Computed values

r²SCAN predicts that TiTa$_{3}$Ge$_{2}$C$_{2}$ [P3m1, No. 156] has a real part of the dielectric function at 633 nm of 1.3 and an imaginary dielectric function ε$_{2}$(633 nm) of 18.
r²SCAN gives Ca$_{5}$P$_{8}$ (10-1) [C2/m, No. 12] (P-terminated, with P and Ca$_{5}$P$_{4}$ beneath) a Δz of surface P (positive away from the slab center) of -0.63 Å.
r²SCAN gives Sc$_{4}$BiAs$_{2}$ [Cmcm, No. 63] a calculated E$_{gap}$ of 0.00 eV.
r²SCAN predicts that Tl2MgHfO6 [R3] has a volume of 12.7 Å³/atom.
r²SCAN with HSE06 band edges predicts that O vacancy in Ba3SrZn2W2O12 [R3m] (site 9b at 0.17 0.83 0.08) (remark: further charges may be stable) has an emission linewidth at room temperature for hole capture by the 0 charge state of 0.71 eV.
PET-OMAD-S+D3(BJ) (machine-learned potential) predicts that C$_{4}$H$_{3}$Cl$_{2}$NS [P2$_{1}$/c, No. 14] (external pressure of 3 GPa) (remark: without LO-TO splitting) has a highest-frequency Γ mode without LO–TO splitting of 3162 cm^-1.
r²SCAN gives AgAu$_{3}$ [P6$_{3}$/mmc, No. 194] an Ag 4d projected DOS at the Fermi level (states/eV per Ag atom) of 0.040 and an Au 5d projected DOS at the Fermi level (states/eV per Au atom) of 0.086.
r²SCAN+rVV10 with HSE06 band edges gives the ZrO$_{2}$(111) [Fm-3m]/RbDyO$_{2}$(0001) [R-3m] interface (remark: 4f levels left out) a valence band lineup (film measured from the substrate) of -3.95 eV and a conduction band lineup (film measured from the substrate) of -3.99 eV.
HSE06 predicts that TaRuRhGa (100) [I-4m2, No. 119] (4.1 Å slab) has a DOS near E$_{F}$ (about ±0.2 eV) of 0.664 states/eV per atom.
r²SCAN+U+rVV10 predicts that CrH$_{2}$P$_{3}$O$_{10}$·2H$_{2}$O [P2/c, No. 13] has a number of 2p electrons per oxygen atom in filled states of 5.0 and a DOS-weighted average of E − E$_{VBM}$ over occupied O 2p states of -4.04 eV.
r²SCAN predicts that BaAu$_{5}$In [R-3m, No. 166] has a number of 5p electrons per barium atom in filled states of 6.0, a DOS-weighted average of E − E$_{F}$ over occupied Ba 5p states of -13.63 eV, a number of 5d electrons per gold atom in filled states of 9.7, a DOS-weighted average of E − E$_{F}$ over occupied Au 5d states of -4.49 eV, a number of 5s electrons per indium atom in filled states of 1.5 and a DOS-weighted average of E − E$_{F}$ over occupied In 5s states of -5.50 eV.
r²SCAN predicts that Ca$_{2}$NpS$_{4}$ [Pbam, No. 55] has a formation energy relative to the convex hull of 53 meV/atom, an E$_{coh}$ per atom of 5.07 eV per atom, a D$_{calc}$ of 4.33 g/cc and a formation energy with SOC of -2.185 eV per atom.
r²SCAN predicts that Cu4Au3Zn2 [P-1] has an elastic tensor component C$_{24}$ of 0.4 GPa, an elastic tensor component C$_{25}$ of 15.9 GPa, an elastic tensor component C$_{26}$ of -2.4 GPa, an elastic tensor component C$_{34}$ of -6.2 GPa, an elastic tensor component C$_{35}$ of -3.6 GPa and an elastic tensor component C$_{36}$ of -5.1 GPa.
r²SCAN+rVV10 predicts that KCaBiCl$_{6}$ [P-31c, No. 163] has an electron effective mass m* of 3.00 m_0.
r²SCAN predicts that Ta$_{5}$VMo$_{4}$ [P4/mmm, No. 123] has an absolute local spin moment on V including SOC of 1.52 Bohr magnetons.
PBEsol gives ordered Rh$_{5}$Si$_{0.5}$Ge$_{2.5}$ [Pm, No. 6] a volume of 13.7 Å³/atom.
r²SCAN gives Sr$_{3}$MgTc$_{2}$O$_{9}$ [P-3m1, No. 164] a paramagnetic Curie–Weiss temperature of -323 K.
r²SCAN predicts that Hf$_{3}$C$_{2}$ [R-3m, No. 166] has a bulk modulus B$_{0}$ of 171 GPa.
r²SCAN gives IrCu$_{2}$ [C2/m, No. 12] a ρλ along the worst axis of 17.0 ×10⁻¹⁶ Ω m².
r²SCAN + spin-orbit coupling gives p-type transport in Cs$_{2}$S$_{3}$ [Cmc2$_{1}$, No. 36] (remark: The undoped crystal's own electrons and holes change the coefficient by 10 μV/K or more up to 10¹⁸ per cm³ at 900 K, and the second set's often at heavier doping and lower temperature too. Those values hang on the gap, and on giving electrons and holes the same relaxation time. r2SCAN usually makes a gap too narrow. HSE06 gives these bands a gap of 2.41 eV; The holes are so heavy that they may hop rather than move in bands, which the calculation assumes) a thermoelectric power (TEP) at 600 K with doping of 1e+18 per cubic centimetre of 767 uV/K, a thermoelectric power (TEP) at 600 K with doping of 1e+19 per cubic centimetre of 569 uV/K, a thermoelectric power (TEP) at 600 K with doping of 1e+20 per cubic centimetre of 370 uV/K and a thermoelectric power (TEP) at 600 K with doping of 1e+21 per cubic centimetre of 170 uV/K.
r²SCAN gives Zr$_{4}$CoRu$_{3}$ [P4/mmm, No. 123] a volume-normalized absorption cross section of a small nanosphere in water (400–700 nm) of 10 μm²/μm³ and a volume-normalized absorption cross section of a small nanosphere in water (700–1350 nm) of 4.7 μm²/μm³.
r²SCAN+rVV10 predicts that BaAg$_{2}$GeSe$_{2}$S$_{2}$ [Fmm2, No. 42] has a formation energy relative to the convex hull of 9 meV/atom, an E$_{coh}$ per atom of 3.90 eV per atom and a D$_{calc}$ of 5.44 g/cc.
HSEsol predicts that Li3AgH4Se2S2 [P1] (1 + 1 superlattice) has an electron effective mass m* of 0.38 m_0.
r²SCAN gives PtAu$_{2}$MoO$_{6}$ [Cmmm, No. 65] a calculated E$_{gap}$ of 0.00 eV.